At the r2SCAN with HSE06 band edges level, a Co3W/HfO2 gate stack (remark: a learned potential made the glass; doubtful) shows a Schottky barrier Φp of 3.723 eV.

According to r2SCAN with HSE06 band edges, crystalline HfMoC2 on amorphous HfO2 with 7 O/nm² between them (remark: a learned potential made the glass; doubtful) has a Schottky barrier Φp of 3.83 eV.

According to r2SCAN with HSE06 band edges, GaN(000-1) contacted by GdB2 (remark: this method failed its lab check; 4f levels left out) has a Schottky barrier Φp of 3.36 eV.

At the r2SCAN with hybrid band edges level, the Sn0.6Hf0.4O1.45N0.36–GaN interface (remark: a learned potential made the glass) shows a hole barrier height of -0.337 eV.

According to r2SCAN with HSE06 band edges, a Bi3Ti/Al2O3 gate stack (remark: a learned potential made the glass; doubtful) has a Schottky barrier Φp of 4.127 eV.

At the r2SCAN with HSE06 band edges level, crystalline HfZrN2 on amorphous Al2O3 (remark: a learned potential made the glass; doubtful) shows a Schottky barrier Φp of 3.549 eV.

According to r2SCAN with HSE06 band edges, a Mn3Ta/ZrO2 gate stack (remark: a learned potential made the glass; doubtful) has a Schottky barrier Φp of 3.766 eV.

According to r2SCAN+rVV10 with HSE06 band edges, the Bi(0001)/1L-PbI2 contact (remark: this method failed a lab check: a barrier's change between two contacts, against spectra) has a Schottky barrier Φp of 2.668 eV.

According to r2SCAN with HSE06 band edges, a crystalline TaZr/ZrO2 gate stack, with 4.5 O/nm² at the interface (remark: a learned potential made the glass; doubtful) has a Schottky barrier Φp of 4.232 eV.

According to r2SCAN with hybrid band edges, the In0.6Y0.4O1.5–GaN interface (remark: a learned potential made the glass) has a hole barrier height of 1.556 eV.

At the r2SCAN with HSE06 band edges level, a crystalline Hf3TiC4/ZrO2 gate stack, with 2 O/nm² at the interface (remark: a learned potential made the glass; doubtful) shows a Schottky barrier Φp of 4.32 eV.

At the r2SCAN with HSE06 band edges level, a Tl3Y/SiO2 gate stack (remark: a learned potential made the glass; doubtful) shows a Schottky barrier Φp of 5.494 eV.

At the r2SCAN+rVV10 with HSE06 band edges level, the Al(100)/1L-BiOBr contact (remark: this method failed a lab check: a barrier's change between two contacts, against spectra) shows a Schottky barrier Φp of 3.42 eV.

At the r2SCAN with hybrid band edges level, the Al0.7Si0.3O1.65–GaN interface (remark: a learned potential made the glass) shows a hole barrier height of 1.385 eV.

According to r2SCAN with HSE06 band edges, a Cd3Si/HfO2 gate stack (remark: a learned potential made the glass; doubtful) has a Schottky barrier Φp of 4.003 eV.

According to r2SCAN with HSE06 band edges, a largely disordered MgV/HfO2 gate stack (remark: a learned potential made the glass; doubtful) has a Schottky barrier Φp of 4.536 eV.

At the r2SCAN with hybrid band edges level, the B0.9Pr0.1O1.5–GaN interface (remark: a learned potential made the glass; 4f levels left out) shows a hole barrier height of 1.628 eV.

At the r2SCAN with HSE06 band edges level, a GaRu/HfO2 gate stack (remark: a learned potential made the glass; doubtful) shows a Schottky barrier Φp of 3.905 eV.